{"compound": "Pd14GaGe", "space_group": "Amm2", "method": "r2SCAN", "bulk resistivity times mean free path along the axis where the product is largest [×10⁻¹⁶ Ω m²]": 14.6}
{"compound": "SrAu3Zn2", "space_group": "Cmcm", "method": "r2SCAN", "bulk resistivity times mean free path along the axis where the product is largest [×10⁻¹⁶ Ω m²]": 31.9}
{"compound": "Rh4ZnAl3", "space_group": "I4/mmm", "method": "r2SCAN", "bulk resistivity times mean free path along the axis where the product is largest [×10⁻¹⁶ Ω m²]": 20.9}
{"compound": "rhombohedral SrCa2PdPt6B2", "space_group": "R-3m", "method": "r2SCAN", "bulk resistivity times mean free path along the axis where the product is largest [×10⁻¹⁶ Ω m²]": 38.5}
{"compound": "tetragonal SrCu2As2", "space_group": "I4/mmm", "method": "r2SCAN", "bulk resistivity times mean free path along the axis where the product is largest [×10⁻¹⁶ Ω m²]": 26.0}
{"compound": "LiRh4In3", "space_group": "I4/mmm", "method": "r2SCAN", "bulk resistivity times mean free path along the axis where the product is largest [×10⁻¹⁶ Ω m²]": 13.7}
{"compound": "monoclinic Ca2HfRuO6", "space_group": "P21/c", "method": "r2SCAN", "bulk resistivity times mean free path along the axis where the product is largest [×10⁻¹⁶ Ω m²]": 469, "spin polarisation of the current [%]": -100}
{"compound": "monoclinic La3CS2", "space_group": "C2/c", "method": "r2SCAN", "bulk resistivity times mean free path along the axis where the product is largest [×10⁻¹⁶ Ω m²]": 33.3}
{"compound": "ScPd2Al3", "space_group": "P6/mmm", "method": "r2SCAN", "bulk resistivity times mean free path along the axis where the product is largest [×10⁻¹⁶ Ω m²]": 14.6}
{"compound": "tetragonal ZrPd5Al4", "space_group": "P4/mmm", "method": "r2SCAN", "bulk resistivity times mean free path along the axis where the product is largest [×10⁻¹⁶ Ω m²]": 18.9, "spin polarisation of the current [%]": 1}
{"compound": "PdIr2F9", "space_group": "P321", "method": "r2SCAN", "bulk resistivity times mean free path along the axis where the product is largest [×10⁻¹⁶ Ω m²]": 157, "spin polarisation of the current [%]": -100}
{"compound": "YBi2TaO8", "space_group": "Cmmm", "method": "r2SCAN", "bulk resistivity times mean free path along the axis where the product is largest [×10⁻¹⁶ Ω m²]": 140}
{"compound": "Ce3MnBi5", "space_group": "P63/mcm", "method": "r2SCAN+rVV10", "bulk resistivity times mean free path along the axis where the product is largest [×10⁻¹⁶ Ω m²]": 44.6, "spin polarisation of the current [%]": -52}
{"compound": "tetragonal HfPd9Bi2", "space_group": "P4/mmm", "method": "r2SCAN", "bulk resistivity times mean free path along the axis where the product is largest [×10⁻¹⁶ Ω m²]": 31.8}
{"compound": "monoclinic Sc12C5N", "space_group": "C2/m", "method": "r2SCAN", "bulk resistivity times mean free path along the axis where the product is largest [×10⁻¹⁶ Ω m²]": 232, "spin polarisation of the current [%]": -12}
{"compound": "orthorhombic Y3Pt2Al9", "space_group": "Immm", "method": "r2SCAN", "bulk resistivity times mean free path along the axis where the product is largest [×10⁻¹⁶ Ω m²]": 36.4}
{"compound": "monoclinic NiPtGa2", "space_group": "C2/m", "method": "r2SCAN", "bulk resistivity times mean free path along the axis where the product is largest [×10⁻¹⁶ Ω m²]": 15.6}
{"compound": "triclinic Pd2CuAg3", "space_group": "P-1", "method": "r2SCAN", "bulk resistivity times mean free path along the axis where the product is largest [×10⁻¹⁶ Ω m²]": 12.2}
{"compound": "monoclinic La8CoRuPd2", "space_group": "P2/m", "method": "r2SCAN", "bulk resistivity times mean free path along the axis where the product is largest [×10⁻¹⁶ Ω m²]": 31.1}
{"compound": "Ca5Pd2Ga", "space_group": "I4/mcm", "method": "r2SCAN", "bulk resistivity times mean free path along the axis where the product is largest [×10⁻¹⁶ Ω m²]": 55.8}
{"compound": "hexagonal Y3Mg3RhPt2", "space_group": "P-62m", "method": "r2SCAN", "bulk resistivity times mean free path along the axis where the product is largest [×10⁻¹⁶ Ω m²]": 31.4}
{"compound": "BaPt2Al", "space_group": "R-3m", "method": "r2SCAN", "bulk resistivity times mean free path along the axis where the product is largest [×10⁻¹⁶ Ω m²]": 32.1}
{"compound": "orthorhombic Hf2Rh3Ir3", "space_group": "Pmmm", "method": "r2SCAN", "bulk resistivity times mean free path along the axis where the product is largest [×10⁻¹⁶ Ω m²]": 8.97}
{"compound": "Y2CuAu3", "space_group": "P4mm", "method": "r2SCAN", "bulk resistivity times mean free path along the axis where the product is largest [×10⁻¹⁶ Ω m²]": 17.2}
{"compound": "orthorhombic ZrIrGa", "space_group": "Pnma", "method": "r2SCAN", "bulk resistivity times mean free path along the axis where the product is largest [×10⁻¹⁶ Ω m²]": 23.4}
{"compound": "Ca2YAg2Al7", "space_group": "R-3m", "method": "r2SCAN", "bulk resistivity times mean free path along the axis where the product is largest [×10⁻¹⁶ Ω m²]": 30.5}
{"compound": "monoclinic Ni6PtB3", "space_group": "P21/m", "method": "r2SCAN", "bulk resistivity times mean free path along the axis where the product is largest [×10⁻¹⁶ Ω m²]": 17.3}
{"compound": "tetragonal LaRuSiN", "space_group": "P4/nmm", "method": "r2SCAN", "bulk resistivity times mean free path along the axis where the product is largest [×10⁻¹⁶ Ω m²]": 44.4}
{"compound": "rhombohedral V3W3Si2", "space_group": "R32", "method": "r2SCAN", "bulk resistivity times mean free path along the axis where the product is largest [×10⁻¹⁶ Ω m²]": 18.3}
{"compound": "hexagonal PaCuSi", "space_group": "P63/mmc", "method": "r2SCAN", "bulk resistivity times mean free path along the axis where the product is largest [×10⁻¹⁶ Ω m²]": 66.3}
{"compound": "triclinic MgCr3Am4O12", "space_group": "P-1", "method": "r2SCAN+U", "bulk resistivity times mean free path along the axis where the product is largest [×10⁻¹⁶ Ω m²]": 188, "spin polarisation of the current [%]": 100}
{"compound": "orthorhombic Y2NbCo2", "space_group": "Immm", "method": "r2SCAN", "bulk resistivity times mean free path along the axis where the product is largest [×10⁻¹⁶ Ω m²]": 39.2}